Computed values

crystal & space group & case & functional & frequency at which the normalised accumulated lattice thermal conductivity for 100 nm crystallites reaches 50% [cm^-1] & frequency at which the normalised accumulated lattice thermal conductivity for 100 nm crystallites reaches 90% [cm^-1] \\
\hline
Li$_{2}$ZnGeO$_{4}$ & Pc & T/K = 300 & r²SCAN & 80 & 188 \\
Mg5Te4S & I-4m2 & at 300 K & r2SCAN+rVV10 & 51 & 107 \\